Formula  Space group  Case  Theory  Mean atomic volume [Å^3/atom]
cesium potassium selenide CsKSe  P4/nmm  -  DFT-LDA  36.1
Ta2V0.333Mg0.667O6  P42/mnm  disordered solid solution  r2SCAN+U  11.5
francium gadolinium mercury sulfide FrGdHgS3  Cmcm  -  r2SCAN+rVV10  29.1
cobalt indium germanide Co2InGe2  P-3m1  -  DFT-LDA  14.5